Computed values

At the r²SCAN level, FeNbSn [F-43m] shows an ε1 at 633 nm of 15 and an absorptive part ε2 of the complex permittivity for 633 nm light of 21. According to r2SCAN+rVV10 with dielectric-dependent hybrid r2SCAN band edges, cubic GaP(110)/tetragonal ZnSiAs2(110) (remark: not checked against measurements) has a valence band offset Ev(GaP) − Ev(ZnSiAs2) of -0.39 eV and a conduction band offset Ec(GaP) − Ec(ZnSiAs2) of 0.14 eV.